Simulation summary

Ca2PtPdPb4 (Amm2)
functional: PET-MAD-S 1.6 (machine-learned potential)
remark: doubtful: it relaxed to a cell whose proportions differ from the given one's by over 8%; without LO-TO splitting
highest zone-center phonon: 148 cm⁻¹

α-trimagnesium diantimonide
functional: HSE06 + SOC
undoped Seebeck coefficient (a, 300 K): -669 μV/K
undoped Seebeck coefficient (a, 600 K): -431 μV/K
undoped Seebeck coefficient (a, 900 K): -343 μV/K
undoped Seebeck coefficient (c, 300 K): 241 μV/K
undoped Seebeck coefficient (c, 600 K): 85 μV/K
undoped Seebeck coefficient (c, 900 K): 33 μV/K

PtZn15Sn16Sb32 (P-4)
functional: HSEsol
volume: 30.8 Å³ per atom

CoPdPt2N (P4/mmm)
functional: HSE12s
remark: doubtful: it relaxed to a cell whose proportions differ from the given one's by over 8%
volume: 13.5 Å³ per atom